First-principles data

Rb2NiCl6 (Fm-3m) was studied in r²SCAN+U+rVV10, where its formation energy equals -1.34 eV/atom.

Within PBEsol, Pb₈S₂TeSe₅ (I4/mmm, no. 139) is found to have a formation energy of -0.50 eV/atom.

InAlO₃ (P2₁/m, no. 11) was studied in PBEsol, where its formation energy equals -2.35 eV/atom.

Within r2SCAN, LaRh₄Ga₆ (P6̄m2, no. 187) is found to have a formation energy of -0.69 eV/atom.

Fe₅Ge₄ (I4/m, no. 87) was studied in r2SCAN, where its formation energy equals 0.08 eV/atom.

Within N12, La₉CoNi₂Bi₃ (P3̄m1, no. 164) (remark: doubtful: it includes the strain energy of another functional's geometry) is found to have a formation energy of -0.44 eV/atom.

Within PET-OMat-S (machine-learned potential), Pb₃Cd₂Te₅ (R3̄m, no. 166) is found to have a formation energy of -0.35 eV/atom.

Ga₄B₃P₇ (R3m, no. 160) was studied in HSE06 (remark: doubtful: it includes the strain energy of another functional's geometry), where its formation energy equals -0.23 eV/atom.